monoclinic LaKSiS4 (P21/m) by r2SCAN => cell volume 364.2 Å³, number of atoms in the cell 14
4H-SiC by CHGNet 0.3.0 (machine-learned potential) => cell volume 84.02 Å³, number of atoms in the cell 8
monoclinic Fe2PbF6 (C2/c) by r²SCAN+U => cell volume (36 atoms) 519.1 Å³, volume per atom 14.42 Å³
PtAg2CuAl4 (P3m1) by vdW-DF3-opt2 => cell volume (8 atoms) 127.7 Å³
orthorhombic AuCs (Cmcm) by r2SCAN => cell volume 321.0 Å³, number of atoms in the cell 8
Pd2Gd2O7 pyrochlore by r2SCAN => cell volume 1072 Å³, number of atoms in the cell 88
Ba4PoTe3 (Pm-3m) by rMS-RPBEl => cell volume (8 atoms) 367.3 Å³, volume per atom 45.91 Å³
monoclinic GaIn2Ag3Te6 (C2) by r²SCAN+D3(BJ)-ATM => cell volume (24 atoms) 778.1 Å³, volume per atom 32.42 Å³
CsTbS2 (R-3m) by r²SCAN+rVV10 => cell volume (hexagonal axes, Z = 3) 345.8 Å³, volume per atom 28.82 Å³
monoclinic Ga4HgSb4Te (Cm) by r²SCAN+rVV10 => cell volume (Z = 2) 592.6 Å³
monoclinic Ni4Pr8O17 (C2) by r²SCAN+U => cell volume 743.6 Å³, number of formula units Z 2
tetragonal PbGe7 (I-42m) by PBE => cell volume 416.2 Å³, number of atoms in the cell 16
orthorhombic NiSc2Mg2 (Fmmm) by r2SCAN => cell volume (20 atoms) 403.2 Å³, volume per atom 20.16 Å³
orthorhombic Pb3Mg2S3Se2 (Imm2) by r2SCAN => cell volume 488.3 Å³, number of atoms in the cell 20, volume per atom 24.42 Å³
hexagonal ScNaTe2 (P63/mmc) by PET-OMAD-S (machine-learned potential) => cell volume (Z = 2) 227.3 Å³
monoclinic ordered Mg0.125Zn0.875O (C2/m) by rigid-ion Morse (force field) => cell volume 291.6 Å³, number of atoms in the cell 32